{"compound": "Cd2Bi", "space_group": "P6/mmm", "method": "MACE-MPA-0 (machine-learned potential)", "remark": "doubtful: it relaxed to a cell whose proportions differ from the given one's by over 8%", "conventional cell volume (Z = 1) [Å³]": 80.77}
{"compound": "YSc3InN5", "space_group": "Imm2", "method": "r2SCAN meta-GGA", "conventional cell volume [Å³]": 247.7, "number of formula units Z": 2}
{"compound": "ZrSeS", "space_group": "P3m1", "method": "optB88-vdW", "conventional cell volume [Å³]": 73.02, "number of formula units Z": 1, "volume per atom [Å³]": 24.34}
{"compound": "Li2PdAl", "space_group": "F-43m", "method": "DFT (PBEsol)", "conventional cell volume [Å³]": 219.7, "number of atoms in the cell": 16}